DFT results

Crystal	Space group	Method	Resistivity at 300 K of a square wire 8 nm wide [μΩ cm]
Ti2NbSb	P4/mmm	PBEsol	32.0